Ga2Al2PAs3 (#42) by GFN1-xTB (tight binding) → unit cell volume 719.1 Å³, number of formula units Z 4, volume per atom 22.47 Å³
RbTlC4O4 (#12) by r2SCAN → volume of the unit cell 352.0 Å³, number of atoms in the cell 20
Ti2Ru2PtTe (I4/mmm) by r2SCAN → unit cell volume 460.6 Å³, number of formula units Z 4
Ga6IrTeSe (#174) by PBEsol → volume of the unit cell (Z = 1) 176.4 Å³